## potassium red bronze (KMo3O9)
GGA-PBEsol results
conventional cell volume: 722.8 Å³
number of formula units Z: 4
volume per atom: 13.90 Å³

## Ti7Cr6 in R-3m
SevenNet-l3i5 (machine-learned potential) results
conventional cell volume (hexagonal axes): 564.1 Å³
number of formula units Z: 3

## ScTi2BiO6 in I4mm, tetragonal
GGA-PBEsol results
conventional cell volume: 284.8 Å³
number of atoms in the cell: 20

## Cd2SeTe in P-4m2, tetragonal
MACE-MPA-0 (machine-learned potential) results
conventional cell volume: 133.4 Å³
number of formula units Z: 1

## TiWNi2Zn2 in P-3m1, trigonal
MS0 results
conventional cell volume: 76.92 Å³
number of atoms in the cell: 6
volume per atom: 12.82 Å³

## RbAgSnBi2 in C2/m
r²SCAN results
conventional cell volume: 709.4 Å³
number of formula units Z: 4

## CdHgAsI in R3m
PET-MAD-S 1.6 (machine-learned potential) results
conventional cell volume (hexagonal axes, Z = 3): 405.7 Å³

## Zr3IrCu2Zn3 in P-62m, hexagonal
r²SCAN results
conventional cell volume (9 atoms): 145.9 Å³

## ThNiRuB2 in C2/c, monoclinic
r²SCAN results
conventional cell volume (20 atoms): 278.6 Å³

## NiF3 in Fd-3m, cubic
r²SCAN results
conventional cell volume (64 atoms): 947.8 Å³
volume per atom: 14.81 Å³

## Ag in Cmcm, orthorhombic
r²SCAN results
conventional cell volume (8 atoms): 138.4 Å³

## ordered Si0.5Sn0.5 in Fm-3m, cubic
GFN1-xTB (tight binding) results
conventional cell volume: 157.1 Å³
number of atoms in the cell: 8

## MgSn2 in P-62m, hexagonal
PET-OMAD-S (machine-learned potential) results
conventional cell volume (Z = 2): 146.7 Å³
volume per atom: 24.45 Å³

## ordered Cs0.5Rb0.5LiSe in P4mm, tetragonal
GGA-PBEsol results
conventional cell volume (6 atoms): 162.5 Å³

## BaSr3F4Cl4 in I4mm
SevenNet-l3i5+D3(BJ) (machine-learned potential) results
conventional cell volume: 498.4 Å³
number of formula units Z: 2
volume per atom: 20.77 Å³

## cubic Mg2Sn
r²SCAN results
conventional cell volume (12 atoms): 308.9 Å³
volume per atom: 25.74 Å³

## YAgS2 in I41md, tetragonal
HSE results
conventional cell volume (16 atoms): 353.3 Å³

## HfPt5 in Cmmm, orthorhombic
HSEsol results
conventional cell volume (12 atoms): 185.0 Å³

## NbVMn2 in Cmmm, orthorhombic
GGA-PBEsol results
remark: doubtful: it relaxed to a cell whose proportions differ from the given one's by over 8%
conventional cell volume (Z = 2): 101.4 Å³

## Ti5Al2 in C2/m, monoclinic
EAM (force field) results
remark: doubtful: it relaxed to a cell whose proportions differ from the given one's by over 8%
conventional cell volume (14 atoms): 239.2 Å³
volume per atom: 17.09 Å³

## t-ZrO2
GGA-PBE results
conventional cell volume: 69.26 Å³
number of atoms in the cell: 6

## La4Se3SPo2 in Cm
r²SCAN results
conventional cell volume (20 atoms): 665.5 Å³

## Zn2GeSiN4 in Pc, monoclinic
GGA-PBEsol results
conventional cell volume: 172.6 Å³
number of formula units Z: 2

## Nb3VS8 in R-3m, rhombohedral
r²SCAN+rVV10 results
conventional cell volume (hexagonal axes, Z = 3): 712.1 Å³

## Ru4IrCoSi2 in P-4m2, tetragonal
r²SCAN results
remark: doubtful
conventional cell volume: 106.4 Å³
number of atoms in the cell: 8

## Ag3VS4 in Pmn21, orthorhombic
r²SCAN+rVV10 results
conventional cell volume (Z = 2): 345.6 Å³
volume per atom: 21.60 Å³

## delta′-NbN in P63/mmc, hexagonal
r²SCAN results
conventional cell volume (4 atoms): 43.35 Å³

## MgY3O in Pm-3m, cubic
SCAN+rVV10 results
conventional cell volume: 111.4 Å³
number of atoms in the cell: 5

## Mn2Au4Pd3 in C2/m
HSE results
remark: not the ground state
conventional cell volume: 293.8 Å³
number of formula units Z: 2

## diamond-cubic Ge in Fd-3m, cubic
DFT-LDA results
conventional cell volume (8 atoms): 181.1 Å³

## hexagonal TaB2
N12 results
conventional cell volume: 27.40 Å³
number of atoms in the cell: 3

## In2BiSbSe4 in P2/m, monoclinic
SOGGA results
conventional cell volume (8 atoms): 209.5 Å³